DFT results

## tetragonal Sr$_{2}$MgZn$_{3}$Sn$_{4}$ (space group P$\bar{4}$m2), 119Sn Mössbauer spectrum
DFT (r2SCAN) results
mean isomer shift against CaSnO3 or SnO2: 2.02 mm/s

## BaPt2Sn2 (space group P21/m), 119Sn Mössbauer spectrum
DFT (r2SCAN) results
mean isomer shift against CaSnO3 or SnO2: 1.83 mm/s

## hexagonal SrNb$_{6}$Sn$_{6}$ (space group P6/mmm), 119Sn Mössbauer spectrum
DFT (r2SCAN) results
mean isomer shift against CaSnO3 or SnO2: 1.83 mm/s

## AuSn5As4 (space group I4/mmm), 119Sn Mössbauer spectrum
DFT (r2SCAN) results
mean isomer shift against CaSnO3 or SnO2: 2.52 mm/s

## orthorhombic Sr$_{2}$Ag$_{2}$Sn$_{3}$ (space group Cmcm), 119Sn Mössbauer spectrum
DFT (r2SCAN) results
mean isomer shift against CaSnO3 or SnO2: 1.98 mm/s

## rhombohedral HgSn$_{4}$Se$_{8}$ (space group R$\bar{3}$m), 119Sn Mössbauer spectrum
r²SCAN+rVV10 results
mean isomer shift against CaSnO3 or SnO2: 1.91 mm/s

## monoclinic Ag$_{8}$Sn$_{3}$ (space group C2/m), 119Sn Mössbauer spectrum
DFT (r2SCAN) results
mean isomer shift against CaSnO3 or SnO2: 2.22 mm/s